Simulation summary

At the vdW-DF2 level, CoPb2PO6 [Fm-3m, #225] (remark: another spin order may be lower) shows a total magnetic moment per formula unit of 4.00 μB.
According to HSE06+D3, wurtzite indium antimonide has a total magnetic moment per formula unit of 0.00 μB.
According to LAK, kagome Sn2Fe3 has a total magnetic moment per formula unit of 8.13 μB.
At the r2SCAN+rVV10 level, Ga4Al5Sb9 [I-4m2] shows a total magnetic moment per formula unit of 0.00 μB.
At the DFT (PBEsol) level, ZrYSb [I4/mmm, #139] shows a total magnetic moment per formula unit of 0.00 μB.
At the r2SCAN meta-GGA level, alpha-NaFeO2-type SrHfN2 [R-3m] shows a total magnetic moment per formula unit of 0.00 μB.
According to DFT (PBE), Sn4TlRb2 [I4mm, #107] has a total magnetic moment per formula unit of 0.00 μB.
According to HSE06 hybrid DFT, BeMg3O4 [Cm, #8] has a total magnetic moment per formula unit of 0.00 μB.
At the r2SCAN+rVV10 level, RbTlS2O8 [R32, #155] shows a total magnetic moment per formula unit of 0.00 μB.
At the r2SCAN+U level, MnLaBaO4 [I4mm, #107] shows a total magnetic moment per formula unit of 4.00 μB.
According to DFT (PBE), double perovskite NbEuBa2O6 [Fm-3m, #225] has a total magnetic moment per formula unit of 6.0 μB.
According to r2SCAN meta-GGA, CaSrGe [Pnma, #62] has a total magnetic moment per formula unit of 0.00 μB.
At the DFT (PBEsol) level, LaFe2Pb [P63/mmc] (remark: another spin order may be lower) shows a total magnetic moment per formula unit of 3.39 μB.
At the r2SCAN meta-GGA level, CuSbF7 [Imma, #74] shows a total magnetic moment per formula unit of 0.00 μB.
According to PBEsol+SOC, UPtGa [P-62m] (remark: other calculations of this phase find no net moment) has a total magnetic moment per formula unit of 1.68 μB.
At the r2SCAN+rVV10 level, AlVP4O14 [P-1, #2] shows a total magnetic moment per formula unit of 0.00 μB.
According to r2SCAN meta-GGA, Sr3ONF [Imm2, #44] has a total magnetic moment per formula unit of 0.00 μB.
At the r2SCAN meta-GGA level, CaSrBa2Li2Si2N6 [C2/c, #15] shows a total magnetic moment per formula unit of 0.00 μB.
According to DFT (PBEsol), TbNaSe2 [R-3m, #166] (remark: other calculations of this phase find no net moment) has a total magnetic moment per formula unit of 6.0 μB.
According to r2SCAN+rVV10, LuNaSe2 [R-3m, #166] has a total magnetic moment per formula unit of 0.00 μB.
At the r2SCAN meta-GGA level, RuInSr2O6 [P21/c, #14] shows a total magnetic moment per formula unit of 0.00 μB.
At the r2SCAN meta-GGA level, OsAsP [Pmn21, #31] shows a total magnetic moment per formula unit of 0.00 μB.
According to rev-vdW-DF2, IrI3F2 [C2/m, #12] has a total magnetic moment per formula unit of 0.00 μB.
At the r2SCAN meta-GGA level, NiI [P-3m1] (remark: the magnetic order is undecided) shows a total magnetic moment per formula unit of 0.00 μB.
At the r2SCAN meta-GGA level, Ni2BaSi2O7 [Cmcm, #63] shows a total magnetic moment per formula unit of 0.00 μB.
According to r2SCAN meta-GGA, GaNi3Mg2O8 [Imm2, #44] has a total magnetic moment per formula unit of 1.00 μB.
At the r2SCAN+rVV10 level, Sn2In3Cu3Pt2Hf5 [Cm, #8] shows a total magnetic moment per formula unit of 0.00 μB.
According to DFT-LDA, Mn2CoGa [F-43m] (remark: doubtful) has a total magnetic moment per formula unit of 2.05 μB.
According to r2SCAN meta-GGA, 211 MAX phase AlTi2C has a total magnetic moment per formula unit of 0.00 μB.
According to r2SCAN meta-GGA, Al4RuTb2Si2 [I4/mmm, #139] (remark: 4f moments left out) has a total magnetic moment per formula unit of 0.00 μB.
According to r2SCAN meta-GGA, WIr2TiRb2O12 [Cm, #8] has a total magnetic moment per formula unit of 0.00 μB.
At the r2SCAN meta-GGA level, CaIn2As2 [P63/mmc] shows a total magnetic moment per formula unit of 0.00 μB.